B1WC predicts that orthorhombic Ga<sub>2</sub>AlN<sub>2</sub>P (space group Imm2) (+0.5% (010) biaxial strain) has a threshold energy for strong absorption (10 per micrometer) of 3.829 eV, an optical reflectivity at a wavelength of 589 nm of 20.55 %, a refractive index at 589 nm of 2.659, an extinction coefficient at 589 nm of 0.021, a refractive index at 193 nm of 2.887 and an extinction coefficient at 193 nm of 1.877.
r²SCAN predicts that LaIrCuGe2 (space group I-4m2) has a ⟨ε<sub>2</sub>^inter⟩ (800–2500 nm) of 30.